With PET-OMAD-S+D3(BJ) (machine-learned potential), we obtain for Zr₃TiS₈ (space group R3̄m) a lowest optical phonon at the zone centre (negative if imaginary) of 61.76 cm⁻¹.

With PET-OMAD-S (machine-learned potential), we obtain for Cd₃Pt₄Li (space group I4/mmm) a lowest optical phonon at the zone centre (negative if imaginary) of 67.46 cm⁻¹.

With r2SCAN+D3(BJ), we obtain for Hf2SSe3 (space group Pm) a lowest optical phonon at the zone centre (negative if imaginary) of 58.97 cm⁻¹.

With PBEsol, we obtain for MoPt₃ (space group Pmmn) a lowest optical phonon at the zone centre (negative if imaginary) of 90.13 cm⁻¹.

With PET-MAD-S 1.6 (machine-learned potential), we obtain for CsSrInBr₆ (space group P312) a lowest optical phonon at the zone centre (negative if imaginary) of 14.75 cm⁻¹.

With HSE06, we obtain for SrAg₂SiSTe₃ (space group Cm) (cell parameters taken from BaAg₂SiSTe₃) a lowest optical phonon at the zone centre (negative if imaginary) of 16.94 cm⁻¹.

Calculations on Ta₄Mo (space group R3̄m) with HSE03 yield a lowest optical phonon at the zone centre (negative if imaginary) of 122.1 cm⁻¹.

Calculations on In₂Si₂S₃O₃ (space group P1) (uniaxial strain ε = +2% along [001]) with HSE06 yield a lowest optical phonon at the zone centre (negative if imaginary) of 59.11 cm⁻¹.